DFT results

Formula, Space group, Method, Result
BaLa2Ru, No. 160, LDA, unit cell volume (hexagonal axes) 415.6 Å³; number of formula units Z 3
H4CdZnO4, P2/m, rev-vdW-DF2, unit cell volume (10 atoms) 91.01 Å³; volume per atom 9.101 Å³
ZrAu2Zn, No. 225, r2SCAN, unit cell volume 284.5 Å³; number of atoms in the cell 16
K5PaF9, Cmc21, r2SCAN, unit cell volume (Z = 4) 1044 Å³; volume per atom 17.40 Å³
ordered W0.4Mo0.6, No. 139, r2SCAN, unit cell volume 157.4 Å³; number of atoms in the cell 10
Mg2Ru5P3, Cmc21, r2SCAN, unit cell volume (Z = 4) 550.8 Å³
Cu2Hg2In2TeS5, No. 1, PBEsol, unit cell volume 283.3 Å³; number of formula units Z 1; volume per atom 23.61 Å³
CrCo2Ni9, No. 123, MEAM (force field), unit cell volume (Z = 1) 132.4 Å³
LiMgNi6C2, No. 225, PBE, unit cell volume 435.2 Å³; number of formula units Z 4
Cd2HgZn2S5, No. 8, r2SCAN, unit cell volume 460.2 Å³; number of formula units Z 2
ordered In0.25Al0.75Sb, No. 121, r2SCAN, unit cell volume 492.0 Å³; number of atoms in the cell 16
L12 TaRh3, Pm-3m, PW91, unit cell volume (4 atoms) 59.14 Å³
Yb6O6Se2S, No. 162, PBEsol, unit cell volume (Z = 1) 233.9 Å³; volume per atom 15.59 Å³
CuGaSi2O6, C2/c, r2SCAN, unit cell volume (40 atoms) 540.0 Å³; volume per atom 13.50 Å³
Ba4Pd, Pm-3m, r2SCAN, unit cell volume (Z = 1) 266.8 Å³; volume per atom 53.37 Å³
ZrVCo, No. 74, r2SCAN, unit cell volume (12 atoms) 178.8 Å³
Mg2Hg3Te5, I-4m2, r2SCAN+rVV10, unit cell volume 686.0 Å³; number of formula units Z 2; volume per atom 34.30 Å³
ordered W0.75Mo0.25O3, No. 25, PBE, unit cell volume (16 atoms) 230.0 Å³
Cd5S3Se2, Cm, PBEsol, unit cell volume 520.1 Å³; number of formula units Z 2
La5Sn4, No. 62, r2SCAN, unit cell volume 1214 Å³; number of atoms in the cell 36
PtCuAl, F-43m, r2SCAN+SOC, unit cell volume (Z = 4) 195.9 Å³
Be4ZnSe5, I-4m2, PET-OMat-S+D3(BJ) (machine-learned potential), unit cell volume 355.8 Å³; number of atoms in the cell 20; volume per atom 17.79 Å³
ZrVP, No. 62, PET-MAD-S 1.6 (machine-learned potential), unit cell volume 184.2 Å³; number of atoms in the cell 12
YCoSn, No. 189, PBE, unit cell volume 178.5 Å³; number of atoms in the cell 9
Ti3IrPdIn3, No. 174, PBEsol, unit cell volume 140.1 Å³; number of atoms in the cell 8; volume per atom 17.52 Å³
CoAl7, No. 225, r2SCAN+rVV10, unit cell volume 466.7 Å³; number of atoms in the cell 32
ordered InTe0.5Se0.25S0.25, No. 156, vdW-DF-cx, unit cell volume (8 atoms) 249.9 Å³; volume per atom 31.23 Å³
Li2TaNbO6, No. 146, r2SCAN+rVV10, unit cell volume (hexagonal axes) 312.6 Å³; number of formula units Z 3; volume per atom 10.42 Å³
MgAu2Zn4, R-3m, r2SCAN, "unit cell volume (hexagonal axes, Z = 3) 348.0 Å³; volume per atom 16.57 Å³"
MgZnSe2, No. 186, LDA+U, unit cell volume 187.8 Å³; number of formula units Z 2
EuCa2Pb4, Immm, PBEsol, unit cell volume 450.3 Å³; number of atoms in the cell 14
Ti2WC3, No. 164, r2SCAN, unit cell volume (6 atoms) 61.02 Å³